DFT results

* ScY₃Rb₄S₈ (space group R3̄m): r²SCAN+rVV10 unit cell volume (hexagonal axes, Z = 3) 1260 Å³
* wurtzite AlSb: LDA cell volume V (4 atoms) 113.7 Å³, volume per atom 28.43 Å³
* MoSrF₆ (space group Fm3̄m): r2SCAN conventional cell volume (Z = 4) 668.5 Å³
* ZrGeO₄ (space group P2₁2₁2): PBE conventional cell volume (12 atoms) 133.6 Å³, volume per atom 11.13 Å³
* MgZnSe2 (space group P-4m2): PBE+D3(BJ) unit-cell volume 99.85 Å³, number of atoms in the cell 4
* rock-salt SrO (space group Fm-3m): N12 unit-cell volume 134.7 Å³, number of atoms in the cell 8
* PdK₂Cl₆ (space group Fm3̄m): SevenNet-0+D3(BJ) (machine-learned potential) conventional cell volume 896.4 Å³, number of atoms in the cell 36, volume per atom 24.90 Å³
* Hf₃CP (space group Cmcm): r2SCAN conventional cell volume 317.6 Å³, number of formula units Z 4
* ordered BeCd₀.₅Zn₀.₅Se₂ (space group Cm): PBEsol unit cell volume 330.0 Å³, number of atoms in the cell 16
* HgS (space group Pnma): r²SCAN+D4 cell volume V (Z = 4) 199.2 Å³
* RbGeP (space group R3m): PBEsol cell volume (hexagonal axes, Z = 3) 236.5 Å³
* In4P3As (space group P-43m): GFN1-xTB (tight binding) unit cell volume 215.4 Å³, number of formula units Z 1